{"formula": "Al₂Tc", "sg": "#180", "xc": "r2SCAN", "unit-cell volume [Å³]": 128.2, "number of formula units Z": 3}
{"formula": "Ga₂Ni₉Nb", "sg": "#123", "xc": "PBEsol", "unit-cell volume (Z = 1) [Å³]": 135.1}
{"formula": "PtLaAs", "sg": "#109", "xc": "PBEsol", "unit-cell volume [Å³]": 265.0, "number of formula units Z": 4}
{"formula": "InMgLi", "sg": "#194", "xc": "r2SCAN", "unit-cell volume (6 atoms) [Å³]": 121.6}
{"formula": "Al₃₁ScSb₁₆P₁₆", "sg": "#5", "xc": "HSEsol", "unit-cell volume (Z = 2) [Å³]": 3101}
{"formula": "Pt₅Rh₄", "sg": "#139", "xc": "PET-MAD-S 1.6 (machine-learned potential)", "unit-cell volume [Å³]": 263.4, "number of formula units Z": 2}
{"formula": "CdMgSi₂As₄", "sg": "#82", "xc": "PBEsol", "unit-cell volume [Å³]": 376.9, "number of formula units Z": 2, "volume per atom [Å³]": 23.55}
{"formula": "CaB2Se4", "sg": "Cccm", "xc": "MACE-MPA-0 (machine-learned potential)", "unit-cell volume (28 atoms) [Å³]": 617.2}
{"formula": "ordered Ta₀.₄Nb₀.₆C", "sg": "#166", "xc": "LDA", "unit-cell volume (hexagonal axes, 30 atoms) [Å³]": 325.4}
{"formula": "ZrZnO₃", "sg": "#148", "xc": "r2SCAN", "unit-cell volume (hexagonal axes, 30 atoms) [Å³]": 349.8}
{"formula": "ScSBr", "sg": "#12", "xc": "rVV10", "unit-cell volume (Z = 4) [Å³]": 336.2, "volume per atom [Å³]": 28.02}
{"formula": "Pb₃Th", "sg": "#221", "xc": "SevenNet-0 (machine-learned potential)", "unit-cell volume [Å³]": 119.6, "number of atoms in the cell": 4, "volume per atom [Å³]": 29.89}
{"formula": "Ni₂TiSi₃", "sg": "#139", "xc": "PET-OMat-S (machine-learned potential)", "unit-cell volume (24 atoms) [Å³]": 325.0}
{"formula": "InPtLa", "sg": "#189", "xc": "r2SCAN", "unit-cell volume (9 atoms) [Å³]": 216.0}
{"formula": "GaInCu₂O₄", "sg": "#187", "xc": "HSE06", "unit-cell volume (16 atoms) [Å³]": 197.5}
{"formula": "Ga₂Fe₆N", "sg": "#123", "xc": "PET-OMat-S (machine-learned potential)", "unit-cell volume (Z = 1) [Å³]": 101.3}
{"formula": "Zn₃SiO₅", "sg": "#160", "xc": "PBE", "unit-cell volume (hexagonal axes, 81 atoms) [Å³]": 955.1}
{"formula": "Cu₂SrBa₃Se₄", "sg": "#1", "xc": "r2SCAN", "unit-cell volume [Å³]": 2433, "number of formula units Z": 8}
{"formula": "SnTi₃", "sg": "#221", "xc": "LDA", "unit-cell volume [Å³]": 67.45, "number of formula units Z": 1}
{"formula": "CoCaS₂O₈", "sg": "#12", "xc": "HSE06", "unit-cell volume [Å³]": 302.3, "number of atoms in the cell": 24}
{"formula": "Sc6As2PSe3", "sg": "C2/m", "xc": "r2SCAN+D3(BJ)", "unit-cell volume (Z = 2) [Å³]": 472.5}
{"formula": "Sn₁₅ThPbBa₁₅O₄₈", "sg": "#1", "xc": "B3LYP", "unit-cell volume [Å³]": 1183, "number of formula units Z": 1, "volume per atom [Å³]": 14.79}
{"formula": "Ag₄Cu₅", "sg": "#139", "xc": "r2SCAN", "unit-cell volume (Z = 2) [Å³]": 252.9, "volume per atom [Å³]": 14.05}
{"formula": "YSiH", "sg": "Pnma", "xc": "r2SCAN", "unit-cell volume (12 atoms) [Å³]": 179.4, "volume per atom [Å³]": 14.95}
{"formula": "ZrI₂", "sg": "#148", "xc": "r2SCAN+D3(BJ)", "unit-cell volume (hexagonal axes) [Å³]": 1839, "number of atoms in the cell": 54, "volume per atom [Å³]": 34.06}
{"formula": "InLa₃B", "sg": "#221", "xc": "r2SCAN+rVV10", "unit-cell volume [Å³]": 150.5, "number of formula units Z": 1}
{"formula": "ZrHf₂GeO₈", "sg": "#160", "xc": "PET-OMat-S (machine-learned potential)", "unit-cell volume (hexagonal axes, Z = 3) [Å³]": 381.9, "volume per atom [Å³]": 10.61}
{"formula": "BN", "sg": "Fmm2", "xc": "GFN1-xTB (tight binding)", "unit-cell volume [Å³]": 74.29, "number of formula units Z": 4}
{"formula": "AuRbBr₃", "sg": "#12", "xc": "r2SCAN+rVV10", "unit-cell volume (Z = 4) [Å³]": 651.0, "volume per atom [Å³]": 32.55}
{"formula": "Sn₂Si₇C", "sg": "#160", "xc": "LDA", "unit-cell volume (hexagonal axes) [Å³]": 593.9, "number of atoms in the cell": 30}
{"formula": "Sn₄SbP₂", "sg": "#166", "xc": "r2SCAN+rVV10", "unit-cell volume (hexagonal axes, Z = 3) [Å³]": 523.1, "volume per atom [Å³]": 24.91}
{"formula": "Ag₂Ca₂Te₂ICl", "sg": "#12", "xc": "SevenNet-l3i5+D3(BJ) (machine-learned potential)", "unit-cell volume [Å³]": 935.4, "number of atoms in the cell": 32, "volume per atom [Å³]": 29.23}